crystal	space group	system	method	remark	calculated E<sub>g</sub> [eV]
C<sub>24</sub>H<sub>18</sub>BrCo<sub>2</sub>KO<sub>8</sub>	P-1, triclinic	-	hybrid DFT (HSE06)	-	3.23
LiCa2Br5	Cmcm	-	hybrid DFT (HSE06)	-	5.68
Al<sub>3</sub>TaTi<sub>2</sub>	Cmmm, orthorhombic	-	hybrid DFT (HSE06)	-	0.00
CaSbAsO<sub>6</sub>	P312, trigonal	-	BLYP	-	3.30
FeSbO<sub>2</sub>	R-3m, rhombohedral	-	hybrid DFT (HSE06)	-	0.00
SrBaAsBr	R3m, rhombohedral	-	hybrid DFT (HSE06)	-	1.92
La<sub>6</sub>SbBi<sub>5</sub>	C2/m, monoclinic	-	DFT (r2SCAN)	-	0.00
SnCrSe<sub>2</sub>	P1, triclinic	-	DFT (r2SCAN)	-	0.68
InRhLa<sub>2</sub>	Pnma, orthorhombic	-	DFT (r2SCAN)	-	0.00
SnInCu<sub>2</sub>	Amm2, orthorhombic	-	rVV10	-	0.00
Pu<sub>2</sub>NaRb<sub>3</sub>O<sub>9</sub>	P-3m1, trigonal	-	r²SCAN+U	-	1.77
Ga<sub>2</sub>Nb<sub>4</sub>CN	P-3m1, trigonal	-	DFT (r2SCAN)	-	0.00
AlLiNa<sub>2</sub>As<sub>2</sub>	Ibam, orthorhombic	-	hybrid DFT (HSE06)	-	2.01
ZrTcSb	I4/mmm	-	DFT (r2SCAN)	-	0.00
AuCuTlRbI<sub>4</sub>	C2, monoclinic	-1% uniaxial strain along [100]	PBEsol+D3(BJ)	doubtful: the k-points may have missed a band edge, or a crossing of bands	2.48
calcium tungstate	I4<sub>1</sub>/a, tetragonal	+1.5% biaxial strain in the (001) plane, other dimensions held	DFT (PBEsol)	-	4.12
BiYC<sub>3</sub>N<sub>6</sub>	Cm, monoclinic	-	hybrid DFT (HSE06)	-	2.75
InZnSr<sub>4</sub>	P4/mmm, tetragonal	+2.4% uniaxial strain along [001], other dimensions held	hybrid DFT (HSE06)	-	0.00
V<sub>2</sub>TaSi<sub>6</sub>	C222, orthorhombic	(001) surface, 6.4 Å film	DFT (LDA)	-	0.00
Zr₆MoAg	C2/m	(100) surface plane, 11.6 Å thick layer	DFT (r2SCAN)	-	0.00
ZnSrS<sub>2</sub>	Pnma, orthorhombic	-	hybrid DFT (HSE06)	-	3.44
GaTi<sub>2</sub>Hf	Cmcm, orthorhombic	-	DFT (r2SCAN)	-	0.00
AlCd<sub>3</sub>ScO<sub>6</sub>	R3m, rhombohedral	-	DFT (r2SCAN)	-	1.00
MoInCa<sub>2</sub>O<sub>6</sub>	P2<sub>1</sub>/c, monoclinic	-	r²SCAN+U	-	1.48